Calculated properties

1. U4Re7Si6 (Im-3m), Ga substituting for Si, 1 in 12: DFT-HSE06 density of states within about 0.4 eV of the Fermi energy 0.482 states/eV per atom